Simulation summary

body-centered tetragonal Ga was studied in PBE, where its volume of the conventional unit cell (2 atoms) equals 37.78 Å³.